First-principles data

[r²SCAN+U] CaFe₂(PO₄)₂(OH) in Pbam, #55: formation energy = -2.38 eV/atom
[r2SCAN] MgCd₇SSe₇ in P3m1, #156: formation energy = -0.86 eV/atom
[r2SCAN] NiCr₂S₄ in C2/m, #12: formation energy = -0.89 eV/atom
[r2SCAN] BaCuZnGa in R3m, #160: formation energy = -0.28 eV/atom